{"formula": "Mg5Al6O14", "sg": "P-1", "xc": "r2SCAN meta-GGA", "volume of the conventional unit cell [Å³]": 468.0, "number of atoms in the cell": 50}
{"formula": "Sr2TiReO6", "sg": "P4/mcc", "xc": "r²SCAN+U", "unit cell volume [Å³]": 244.6, "number of formula units Z": 2}
{"formula": "CaCrIn5", "sg": "P4/mmm", "xc": "r2SCAN meta-GGA", "volume of the conventional unit cell (7 atoms) [Å³]": 171.8}
{"formula": "In3Cr2NiO6", "sg": "C2/m", "xc": "PET-OMat-S (machine-learned potential)", "remark": "not the ground state", "unit cell volume (Z = 2) [Å³]": 316.3}
{"formula": "ZnPb3O4", "sg": "P4mm", "xc": "MACE-MPA-0+D3(BJ) (machine-learned potential)", "conventional cell volume [Å³]": 147.0, "number of formula units Z": 1}
{"formula": "Co5CdIn10", "sg": "P2/m", "xc": "r2SCAN meta-GGA", "volume of the unit cell [Å³]": 315.8, "number of atoms in the cell": 16}
{"formula": "cubic spinel ZnIn2O4", "xc": "DFT-LDA", "unit cell volume (Z = 8) [Å³]": 687.3}
{"formula": "α-Bi2Te3", "xc": "rev-vdW-DF2", "volume of the conventional unit cell (hexagonal axes, 15 atoms) [Å³]": 540.4, "volume per atom [Å³]": 36.03}